First-principles data

With phonons alone in PBEsol, at 300 K, we obtain for CoNi3Be5 in I4mm, #107 an electron λ_mfp(300 K) of 15.0 nm.